Calculated properties

Formula  Space group  Theory  Result
Cu2MgSiSTe3  Cm  GGA-PBEsol  unit cell volume 395.0 Å³; number of atoms in the cell 16; volume per atom 24.69 Å³
Ga2InScN4  P3m1  r²SCAN  unit cell volume 106.0 Å³; number of formula units Z 1